Simulation summary

When amorphous As25In5Se70 is calculated with r²SCAN with HSE06's shift (remark: a learned potential made the glass), the refractive index n at λ = 1550 nm is 2.850. We ran HSE06 on an O self-interstitial (O_i) in wolframite-type scandium tantalate (P2/c, no. 13) and found that its (3+/2+) thermodynamic transition level above the valence band edge is 0.41 eV, its (3+/2+) thermodynamic transition level below the conduction band edge is 5.41 eV, its (2+/+) thermodynamic transition level above the valence band edge is 1.02 eV, its (2+/+) thermodynamic transition level below the conduction band edge is 4.80 eV, its (+/0) thermodynamic transition level above the valence band edge is 1.07 eV and its (+/0) thermodynamic transition level below the conduction band edge is 4.75 eV. When an O monovacancy (V_O) in Ca1 Ga4 O7 (C2/c, no. 15) is calculated with DD-RSH-CAM (remark: further charges may be stable), the (2+/0) thermodynamic transition level above the valence band edge is 4.37 eV and the (2+/0) thermodynamic transition level below the conduction band edge is 2.15 eV. When Cl6 Sn1 V1 (P-31c, no. 163) is calculated with r²SCAN+U+rVV10, the occupied Cl 3p band center relative to the valence band maximum is -3.52 eV. We ran r²SCAN+rVV10 on Cd1 Cl6 Rb4 (R-3c, no. 167) and found that its electron effective mass for density of states calculations is 0.50 m0, its effective DOS N_c (T = 300 K) is 8.9e+18 cm^-3, its spacing of the two lowest CBs is 0.74 eV, its valence-band hole effective mass is 8.2 m0, its effective hole mass for density of states calculations is 13 m0 and its N_v at 300 K is 1.2e+21 cm^-3. When Mn3 O14 P4 Sr1 (P21/c, no. 14) is calculated with r²SCAN+U, the formation enthalpy is -2.6 eV per atom. When IrTe6I3 (R-3c) is calculated with r²SCAN+rVV10, the m_h* (ab plane) is 0.86 m0 and the hole effective mass along c is 0.23 m0. We ran HSE06 on an In monovacancy (V_In) in Ag1 In1 Mg2 Se4 (I-42m, no. 121) (remark: further charges may be stable) and found that its (2+/+) thermodynamic transition level above the valence band edge is 0.42 eV, its (2+/+) thermodynamic transition level below the conduction band edge is 1.79 eV, its (+/0) thermodynamic transition level above the valence band edge is 0.79 eV and its (+/0) thermodynamic transition level below the conduction band edge is 1.42 eV. We ran HSE06 on a neutral Ag monovacancy (V_Ag) in Ag6 F8 Sr1 (R-3, no. 148) (supercell size: 30 atoms) and found that its calculated maximum bandgap in the neighbourhood of the Fermi energy is 1.884 eV, its calculated E_LUMO − E_HOMO is 0.235 eV, its net spin magnetic moment per cell is 1 μ_B and its largest on-site spin moment is 0.265 μ_B. When a two-dimensional structure of Ga4 In2 S3 Te3 (Cm, no. 8) (thickness 1 layer) is calculated with r²SCAN+D3(BJ)-ATM, the formation enthalpy is -0.5 eV per atom. When Hf1 La3 Pd12 (P4/mmm, no. 123) is calculated with r²SCAN, the bare conduction-electron plasma energy E_p is 3.74 eV, the minimum Drude plasma frequency over polarization directions is 3.59 eV, the lowest plasmon energy is 1.00 eV, the width of the transparency window above the plasmon is 0.00 eV, the solar absorptance of an opaque sample is 52 % and the T_lum (film thickness 10 nm) is 14 %. When Al2 Cu1 Ga1 O5 (P21/m, no. 11) is calculated with r²SCAN, the density ρ is 4.97 g cm⁻³, the energy above the convex hull of competing phases is 17 meV per atom and the atomisation energy per atom is 5.62 eV per atom. When C16H16O4S (P-1, no. 2) is calculated with r²SCAN+rVV10, the average net Bader charge per C atom is 0.07 e, the average net Bader charge per H atom is 0.10 e, the average net Bader charge per O atom is -1.31 e and the average net Bader charge per S atom is 2.59 e. We ran r²SCAN on Al2 Ge4 La3 (C2/m, no. 12) and found that its abs. cross section per particle volume (small sphere in water, 400–700 nm) is 13 μm²/μm³ and its abs. cross section per particle volume (small sphere in water, 700–1350 nm) is 5.2 μm²/μm³. We ran r²SCAN on Bi2 Mg4 O1 (I4/mmm, no. 139) and found that its formation enthalpy is -1.0 eV per atom. We ran HSE06 on Ce1 F8 Na2 Sr1 (I-4m2, no. 119) and found that its calculated electronic band gap is 4.7 eV. When Ag1 Cl6 Gd1 Rb2 (Fm-3m, no. 225) is calculated with r²SCAN+rVV10, the main component V_zz of the EFG tensor at Rb is 0.00 ×10²¹ V/m², the main component V_zz of the EFG tensor at Ag is 0.00 ×10²¹ V/m², the main component V_zz of the EFG tensor at Gd is 0.00 ×10²¹ V/m², the main component V_zz of the EFG tensor at Cl is 4.63 ×10²¹ V/m², the EFG asymmetry parameter η at the Cl site is 0.00 and the magnitude of C_Q(Cl) is 9.14 MHz. We ran r²SCAN on a (111)-oriented surface of L21 Ni2MnIn (top layer half a plane of Mn, then Ni) and found that its vacuum work function is 3.9 eV. We ran r²SCAN+rVV10 shifted to the HSE06 gap on RbCeMgTe3 (Cmcm) and found that its refractive index n_a at 589 nm is 2.38, its n (E ∥ b, λ = 589 nm) is 2.25 and its index of refraction along c at a wavelength of 589 nm is 2.34. We ran r²SCAN+rVV10 on orthorhombic BaPd (010) deposited on orthorhombic BaAg2 (011) and found that its work of interfacial separation is 0.767 J/m², its shortest distance across the interface is 2.82 Å and its contact potential difference Φ(BaPd) − Φ(BaAg2) is -0.150 eV. We ran r²SCAN on Y5P (C2/m) and found that its calculated electronic band gap is 0.0 eV. We ran r²SCAN on Co4 Ni1 Pt4 (I4/mmm, no. 139) and found that its formation enthalpy is -0.1 eV per atom. We ran r²SCAN on Rh on the Cr site (Rh_Cr) in MoSi2-type Cr2Al (substituted fraction x = 1/18) and found that its density of states within about 0.4 eV of the Fermi energy is 0.654 states/eV per atom. We ran r²SCAN on Mn1 Ta2 Ti1 (P4/mmm, no. 123) and found that its incompressibility is 191 GPa.